ZrMnAl (Amm2) by r2SCAN + SOC => spin magnetization 0.26 T
CoNiAl2 (P4/mmm) by r2SCAN + SOC => spin magnetization 0.26 T
RhPt₂Cu (R3̄m) by r2SCAN + SOC => spin magnetization 0.15 T
Fe₂Ni₆Au (C2/m) by r2SCAN + SOC => spin magnetization 1.15 T